crystal & symmetry & system & method & remark & net spin moment [μB/atom] \\
\hline
TiNi$_3$ & Pm$\bar{3}$m, cubic & at the lattice parameters of TiRh$_3$ & DFT (PBEsol) & - & 0.00 \\
Sc3Cu & Immm & - & r2SCAN meta-GGA & - & 0.00 \\
Li$_2$CuVO$_4$ & Pna2$_1$, orthorhombic & - & r2SCANh & - & 0.00 \\
Rb$_3$PaU$_2$Se$_6$ & C2/m, monoclinic & - & r2SCAN+rVV10 & - & 0.00 \\
MnFe3In4O12 & Pmma & - & r2SCAN+U+rVV10 & - & 0.00 \\
corundum V2O3 & R-3c & +1% biaxial strain in the (11-20) plane & optB88-vdW & - & 0.44 \\
BeSi$_4$S$_9$ & P4$_2$/mnm, tetragonal & - & r2SCAN meta-GGA & - & 0.00 \\
C$_8$H$_4$O$_6$U & C2/c, monoclinic & - & r2SCAN+rVV10 & - & 0.00 \\
Fe$_{19}$Si$_{12}$O$_{48}$ & P$\bar{1}$, triclinic & - & r2SCAN+U & - & 0.03 \\
CdVAlO$_4$ & Imma, orthorhombic & - & DFT (PBEsol) & - & 0.29 \\
Na$_3$VBr$_6$ (100) surface & C2, monoclinic & slab thickness = 10.1 Å & r2SCAN+D3(BJ) & - & 0.20 \\
CuCoSc$_2$O$_5$ & P3m1, trigonal & - & r2SCAN+U+rVV10 & the magnetic order is undecided & 0.00 \\